[r²SCAN] PSn₂Ti₆ in #189: L* = 74, CIELAB a* = 6, b* (CIELAB color) = -3, C* = 6
[r²SCAN] Ni4PtZn in Cmmm: elastic constant C44 = 115 GPa, elastic constant C55 = 117 GPa, elastic constant C66 = 110 GPa
[PET-MAD-S 1.6 (machine-learned potential)] Ag₂Al₃Cu in #156 (remark: without LO-TO splitting): top zone-centre optical mode = 343 1/cm
[r²SCAN] B₂FeMo₂ in #127: rms atomic displacement of molybdenum per Cartesian direction at 0 K = 0.029 Å, rms atomic displacement of iron per Cartesian direction at 0 K = 0.037 Å, rms atomic displacement of boron per Cartesian direction at 0 K = 0.055 Å
[r²SCAN] thermessaite (AlF₃K₂O₄S): E_hull = 0.0 meV per atom, cohesion energy = 4.75 eV atom⁻¹, crystal density = 2.77 g/cm³
[r²SCAN] crystalline Ta3NbC4 on amorphous ZrO2 with 4.5 O/nm² between them (remark: a learned potential made the glass): workfunction of the detached gate metal = 5.210 eV
[r²SCAN+U] Bi2MnTiO6 in R3: Bi-projected mean phonon frequency = 96 1/cm, Mn-projected mean phonon frequency = 198 1/cm, Ti-projected mean phonon frequency = 312 1/cm, O-projected mean phonon frequency = 374 1/cm
[r²SCAN+rVV10 with HSE06 band edges] AsCdCsSe₃ in #14, Er_Cd, optimal growth conditions for forming the defect: midgap formation energy = 1.20 eV
[SCAN] CoNi₃Si₈ in #221, uniaxially strained by -0.75% along [110]: calculated E_gap = 0.00 eV
[r²SCAN] LaNaO₄Ti in #129: B/G = 2.23, compressional wave velocity = 6.32 km/s, transverse wave speed c_T = 3.35 km/s, Debye velocity = 3.75 km/s, Debye temperature (Θ_D) = 472 K, minimal lattice thermal conductivity (k_min) = 1.3 W/m-K
[HSE06] Bi₂O₈PbRu in #10: calculated E_gap = 0.00 eV
[the study of a defect in DD-RSH-CAM (with r²SCAN's lattice and size correction)] Ge₂O₆Sn in #15, O_Sn: DD-RSH-CAM donor ionization energy = 3.37 eV, E_A − E_VBM of the defect (DD-RSH-CAM) = 3.29 eV, DD-RSH-CAM energy separation between the deepest defect level and the nearer of the VBM and CBM = 3.29 eV